Simulation summary

Compound	Space group	Theory	Remark	Result
trigonal Ge2Si	P3m1	GGA-PBE	-	cell volume 272.1 Å³; number of formula units Z 4
Ca2Au3Ge	Pmm2	r²SCAN	-	cell volume (6 atoms) 132.3 Å³
Y2HfScZn12	P-6m2	MACE-MPA-0 (machine-learned potential)	-	cell volume (Z = 1) 280.0 Å³
tetragonal Bi2Pb9Sn	P4/mmm	GGA-PBEsol	-	cell volume 357.3 Å³; number of atoms in the cell 12
PbGe3	P-4m2	PET-OMat-S (machine-learned potential)	-	cell volume (4 atoms) 114.2 Å³
rhombohedral NaO2W	R-3m	GGA-PBE	-	cell volume (hexagonal axes, Z = 3) 126.7 Å³; volume per atom 10.56 Å³
tetragonal Hf2Sb	I4/mmm	r2SCAN+SOC	-	cell volume (6 atoms) 129.7 Å³
tetragonal AuLiSb	P4/nmm	r2SCAN+rVV10	-	cell volume (6 atoms) 132.1 Å³
tetragonal Ge3LaMg4	P4/mmm	LDA	-	cell volume 168.1 Å³; number of formula units Z 1
monoclinic NaSSe2Tl	Cm	rSCAN	-	cell volume (Z = 2) 283.1 Å³
half-Heusler BiLiMg	-	PET-OMAD-S (machine-learned potential)	-	cell volume (12 atoms) 307.5 Å³
monoclinic Al2Na2S3Te	C2	SevenNet-0+D3(BJ) (machine-learned potential)	-	cell volume 374.7 Å³; number of formula units Z 2
tetragonal NiO6Sr2W	-	PET-OMat-S (machine-learned potential)	not the ground state	cell volume 255.8 Å³; number of atoms in the cell 20
trigonal AsCu	P-3m1	PET-OMat-S (machine-learned potential)	-	cell volume (Z = 2) 71.89 Å³; volume per atom 17.97 Å³
hexagonal FLaTe	P63/mmc	r²SCAN	-	cell volume (Z = 2) 146.0 Å³
Ti2MnRh2AuAl2	P-4m2	r²SCAN	-	cell volume (8 atoms) 113.3 Å³
rhombohedral SSeSn2	R-3m	GGA-PBE	-	cell volume (hexagonal axes) 315.8 Å³; number of atoms in the cell 12; volume per atom 26.32 Å³
tetragonal Ag6AlCd	P4/mmm	r²SCAN	-	cell volume 138.4 Å³; number of atoms in the cell 8
Sr3PtGa3Ge2	P-62m	r²SCAN	-	cell volume (9 atoms) 205.3 Å³
hexagonal NiSe	P63/m	r2SCAN+rVV10	-	cell volume (12 atoms) 250.6 Å³; volume per atom 20.88 Å³
Ta4InTe4Se4	F-43m	GGA-PBE	-	cell volume 1396 Å³; number of formula units Z 4
Rb2MnBr4	Fmmm	GGA-PBEsol	-	cell volume (Z = 4) 925.7 Å³
tetragonal Hg5Mn2	P4/mbm	r²SCAN	-	cell volume (14 atoms) 293.2 Å³
monoclinic Ba2F7Mn	P21/c	r2SCAN+U	-	cell volume (40 atoms) 702.4 Å³
cubic NbRu2Ti	Fm-3m	GGA-PBE	-	cell volume (Z = 4) 245.3 Å³
tetragonal Fe7Ni3	P4/mmm	r²SCAN	-	cell volume 114.9 Å³; number of formula units Z 1
rhombohedral Sb9Te	R-3m	r2SCAN+D4	-	cell volume (hexagonal axes, Z = 6) 1813 Å³
monoclinic Fe5Li2S8	P2	r2SCAN+rVV10	-	cell volume 295.2 Å³; number of atoms in the cell 15
double perovskite Ba2LiO6Re	Fm-3m	SevenNet-l3i5 (machine-learned potential)	-	cell volume (Z = 4) 558.4 Å³
tetragonal C4NbTa2W	P4mm	PET-OMAD-S (machine-learned potential)	-	cell volume (8 atoms) 86.34 Å³
rhombohedral CrNaTe2	R-3m	GGA-PBEsol	-	cell volume (hexagonal axes) 360.5 Å³; number of atoms in the cell 12; volume per atom 30.04 Å³
Ni2TiTe2	C2/m	r2SCAN+rVV10	-	cell volume 201.7 Å³; number of formula units Z 2; volume per atom 20.17 Å³